Calculated properties

Ba1 Hf1 N2 (P4/nmm, #129)
functional: r2SCAN+rVV10
total magnetic moment per formula unit: 0.00 μB

Ta3 W13 (Pm-3m, #221)
functional: DFT-r2SCAN
magnetic moment per formula unit: 0.00 μB

I2 O6 Ra1 (C2/c, #15)
functional: DFT-PBE
total magnetic moment: 0.00 μB per formula unit

MnCo2Pb (Fm-3m)
functional: r2SCAN+rVV10
net magnetisation per formula unit: 5.43 μ_B

Be1 Li2 Sb2 Zn1 (I-42d, #122)
functional: DFT-r2SCAN
magnetic moment per formula unit: 0.00 μB

RaAg (P63/mmc)
functional: r2SCAN+rVV10
magnetic moment: 0.00 μB/formula unit

C1 N1 V6 (P-1, #2)
functional: DFT-PBEsol
magnetic moment: 0.00 μB/formula unit

Fe2 Ni1 Sn3 (Cmmm, #65)
functional: BEEF-vdW
remark: other calculations of this phase find no net moment
magnetic moment: 3.15 μB/formula unit

Ge1 Ti1 V1 (P-62m, #189)
functional: DFT-PBEsol
magnetic moment per formula unit: 0.57 μB

Al2 Hf1 S5 (I-4m2, #119)
functional: r2SCAN+rVV10
total magnetization: 0.00 μB per formula unit

N5 W3 (Cm, #8)
functional: DFT-r2SCAN
total magnetic moment: 0.00 μB/formula unit

cotunnite-type manganous fluoride (Pnma, #62)
functional: HSEsol
remark: not the ground state
magnetic moment per formula unit: 5.00 μB

Nb1 Re2 Ti1 (Fm-3m, #225)
functional: DFT-r2SCAN
total spin moment: 0.00 μB per formula unit

Co1 Ni1 Ru1 (I4mm, #107)
functional: HSE03
remark: doubtful; another spin order may be lower
net moment per formula unit: 4.38 μB

Al1 Co1 Nb1 Ru1 (Pmmm, #47)
functional: DFT-PBEsol
remark: another spin order may be lower
total magnetic moment: 0.68 μB per formula unit

Au2 O4 Pd1 (P4/m, #83)
functional: DFT-PBEsol
total spin moment per formula unit: 0.00 μB